formula; symmetry; method; result
GdP5; P2_1/m; r²SCAN; "electron effective mass for density of states calculations 0.75 m₀; effective DOS N_c (T = 300 K) 1.6e+19 per cm³; gap to the next-higher conduction band in the same spin channel 0.72 eV; effective hole mass 0.80 m₀; density of states effective mass of holes 0.85 m₀; effective density of states for holes at room temperature 2e+19 per cm³"
CH6N5NaO3; C2/c; r2SCAN+rVV10; "electron effective mass for density of states calculations 6.1 m₀; effective DOS N_c (T = 300 K) 3.8e+20 per cm³; splitting between the lowest and second-lowest conduction bands 0.02 eV; effective hole mass 7.2 m₀; density of states effective mass of holes 6.2 m₀; effective density of states for holes at room temperature 3.9e+20 per cm³"
TlAlTe2; I4/mcm; r2SCAN+rVV10; "electron effective mass for density of states calculations 0.40 m₀; effective DOS N_c (T = 300 K) 6.3e+18 per cm³; splitting between the lowest and second-lowest conduction bands 1.50 eV; effective hole mass 0.52 m₀; density of states effective mass of holes 1.1 m₀; effective density of states for holes at room temperature 3e+19 per cm³"
Ba5Ti2N6; P-1; r²SCAN; "electron effective mass for density of states calculations 1.1 m₀; effective DOS N_c (T = 300 K) 3e+19 per cm³; splitting between the lowest and second-lowest conduction bands 0.26 eV; effective hole mass 3.9 m₀; density of states effective mass of holes 8.1 m₀; effective density of states for holes at room temperature 5.8e+20 per cm³"
Y3RuO7; Amm2; r²SCAN; "electron effective mass for density of states calculations 1.1 m₀; effective DOS N_c (T = 300 K) 2.9e+19 per cm³; gap to the next-higher conduction band in the same spin channel 0.50 eV; effective hole mass 4.9 m₀; density of states effective mass of holes 9.8 m₀; effective density of states for holes at room temperature 7.7e+20 per cm³"
Sr2H3Cl; P-3m1; r²SCAN; "electron effective mass for density of states calculations 1.3 m₀; effective DOS N_c (T = 300 K) 3.7e+19 per cm³; splitting between the lowest and second-lowest conduction bands 0.63 eV; effective hole mass 0.40 m₀; density of states effective mass of holes 0.59 m₀; effective density of states for holes at room temperature 1.1e+19 per cm³"
C19H16AuClN2; Cc; r2SCAN+rVV10; "electron effective mass for density of states calculations 4.9 m₀; effective DOS N_c (T = 300 K) 2.7e+20 per cm³; splitting between the lowest and second-lowest conduction bands 0.10 eV; effective hole mass 7.7 m₀; density of states effective mass of holes 6.4 m₀; effective density of states for holes at room temperature 4e+20 per cm³"
PtSeS; R-3m; r2SCAN+rVV10; "electron effective mass for density of states calculations 1.1 m₀; effective DOS N_c (T = 300 K) 3e+19 per cm³; splitting between the lowest and second-lowest conduction bands 0.58 eV; effective hole mass 1.1 m₀; density of states effective mass of holes 4.6 m₀; effective density of states for holes at room temperature 2.5e+20 per cm³"
Tl2SrNpSe4; P2/m; r2SCAN+rVV10; "electron effective mass for density of states calculations 3.1 m₀; effective DOS N_c (T = 300 K) 1.4e+20 per cm³; gap to the next-higher conduction band in the same spin channel 0.00 eV; effective hole mass 0.53 m₀; density of states effective mass of holes 0.57 m₀; effective density of states for holes at room temperature 1.1e+19 per cm³"
KNa2CuO2; I4mm; r²SCAN; "electron effective mass for density of states calculations 0.83 m₀; effective DOS N_c (T = 300 K) 1.9e+19 per cm³; splitting between the lowest and second-lowest conduction bands 2.66 eV; effective hole mass 4.0 m₀; density of states effective mass of holes 11 m₀; effective density of states for holes at room temperature 9.7e+20 per cm³"
Y2MgIrO6; R3; r²SCAN; "electron effective mass for density of states calculations 9.2 m₀; effective DOS N_c (T = 300 K) 7e+20 per cm³; gap to the next-higher conduction band in the same spin channel 2.64 eV; effective hole mass 3.9 m₀; density of states effective mass of holes 3.6 m₀; effective density of states for holes at room temperature 1.7e+20 per cm³"
LiCuSnS3; P2_1/m; r²SCAN; "electron effective mass for density of states calculations 0.82 m₀; effective DOS N_c (T = 300 K) 1.9e+19 per cm³; splitting between the lowest and second-lowest conduction bands 0.56 eV; effective hole mass 1.5 m₀; density of states effective mass of holes 4.9 m₀; effective density of states for holes at room temperature 2.7e+20 per cm³"
Sr8Bi4OF2; I4/mmm; r2SCAN+rVV10; "electron effective mass for density of states calculations 0.97 m₀; effective DOS N_c (T = 300 K) 2.4e+19 per cm³; splitting between the lowest and second-lowest conduction bands 0.00 eV; effective hole mass 0.43 m₀; density of states effective mass of holes 1.2 m₀; effective density of states for holes at room temperature 3.1e+19 per cm³"
Zn3GaRhO6; R3m; r²SCAN; "electron effective mass for density of states calculations 0.34 m₀; effective DOS N_c (T = 300 K) 5e+18 per cm³; splitting between the lowest and second-lowest conduction bands 1.25 eV; effective hole mass 7.2 m₀; density of states effective mass of holes 7.4 m₀; effective density of states for holes at room temperature 5e+20 per cm³"
PdPtTeO6; P-31c; r²SCAN; "electron effective mass for density of states calculations 4.9 m₀; effective DOS N_c (T = 300 K) 2.7e+20 per cm³; gap to the next-higher conduction band in the same spin channel 0.20 eV; effective hole mass 4.3 m₀; density of states effective mass of holes 14 m₀; effective density of states for holes at room temperature 1.3e+21 per cm³"
C14H12N2O8; P-1; r2SCAN+rVV10; "electron effective mass for density of states calculations 6.5 m₀; effective DOS N_c (T = 300 K) 4.2e+20 per cm³; splitting between the lowest and second-lowest conduction bands 1.21 eV; effective hole mass 22 m₀; density of states effective mass of holes 12 m₀; effective density of states for holes at room temperature 1e+21 per cm³"